DFT results

r2SCAN meta-GGA gives monoclinic ordered ZrGe0.25Si0.75 (space group Pm, no. 6) a stiffness coefficient c44 of 141 GPa, a stiffness coefficient c55 of 94.6 GPa, a stiffness coefficient c66 of 75.2 GPa, a stiffness coefficient c15 of -0.4 GPa, a stiffness coefficient c25 of 1.6 GPa and a stiffness coefficient c35 of 2.3 GPa.
r2SCAN+rVV10 gives orthorhombic ordered Rb2AgSb0.5As0.5 (space group Amm2, no. 38) a stiffness coefficient c44 of 3.5 GPa, a stiffness coefficient c55 of 18.0 GPa and a stiffness coefficient c66 of 6.0 GPa.
r2SCAN+rVV10 predicts that tetragonal Ca4La2Bi3O2 (space group I4/mmm, no. 139) has a stiffness coefficient c11 of 91.4 GPa, a stiffness coefficient c12 of 46.5 GPa, a stiffness coefficient c13 of 23.9 GPa, a stiffness coefficient c33 of 120 GPa, a stiffness coefficient c44 of 27.2 GPa and a stiffness coefficient c66 of 60.2 GPa.
r2SCAN+rVV10 predicts that orthorhombic Y4PTe3 (space group Cmmm, no. 65) has a stiffness coefficient c44 of 27.9 GPa, a stiffness coefficient c55 of 74.8 GPa and a stiffness coefficient c66 of 28.4 GPa.
r2SCAN meta-GGA predicts that hexagonal TmMn2 (space group P63/mmc, no. 194) has a stiffness coefficient c11 of 125 GPa, a stiffness coefficient c12 of 26.5 GPa, a stiffness coefficient c13 of 23.2 GPa, a stiffness coefficient c33 of 128 GPa and a stiffness coefficient c44 of 39.9 GPa.
r2SCAN meta-GGA predicts that MgTiSiO5 (space group Cc) has a stiffness coefficient c44 of 72.7 GPa, a stiffness coefficient c55 of 89.8 GPa, a stiffness coefficient c66 of 79.9 GPa, a stiffness coefficient c15 of 41.1 GPa, a stiffness coefficient c25 of -6.6 GPa and a stiffness coefficient c35 of 17.6 GPa.
r2SCAN meta-GGA predicts that tetragonal SrMg2InGa (space group I4mm, no. 107) has a stiffness coefficient c11 of 68.9 GPa, a stiffness coefficient c12 of 20.5 GPa, a stiffness coefficient c13 of 32.1 GPa, a stiffness coefficient c33 of 68.1 GPa, a stiffness coefficient c44 of 30.4 GPa and a stiffness coefficient c66 of 27.6 GPa.
r2SCAN meta-GGA predicts that triclinic potassium trifluorostannate(II) (KSnF3) (space group P-1, no. 2) has a stiffness coefficient c44 of 10.1 GPa, a stiffness coefficient c55 of 8.5 GPa, a stiffness coefficient c66 of 7.9 GPa, a stiffness coefficient c14 of -0.8 GPa, a stiffness coefficient c15 of 0.7 GPa and a stiffness coefficient c16 of -1.4 GPa.
r2SCAN meta-GGA predicts that orthorhombic Rh2GeAs (space group Pmc21, no. 26) has a stiffness coefficient c44 of 96.3 GPa, a stiffness coefficient c55 of 90.2 GPa and a stiffness coefficient c66 of 86.1 GPa.
r2SCAN+rVV10 predicts that monoclinic FeCrSe4 (space group C2/m, no. 12) has a stiffness coefficient c46 of -8.4 GPa.
r2SCAN+rVV10 gives monoclinic C3H5N3S (space group P21/c, no. 14) a stiffness coefficient c44 of 4.2 GPa, a stiffness coefficient c55 of 11.3 GPa, a stiffness coefficient c66 of 7.6 GPa, a stiffness coefficient c15 of -4.0 GPa, a stiffness coefficient c25 of 4.8 GPa and a stiffness coefficient c35 of -4.8 GPa.
r2SCAN meta-GGA gives CaTaO2N (space group Pmc21) a stiffness coefficient c44 of 82.8 GPa, a stiffness coefficient c55 of 116 GPa and a stiffness coefficient c66 of 104 GPa.